Computed values

* Ba4CuRe2O12 (C2/m): r2SCAN+U absolute value of the spin moment μ$_{S}$ at the Cu site (SOC included) 0.73 Bohr magnetons, spin contribution to the total magnetic moment with SOC 1.00 μB per formula unit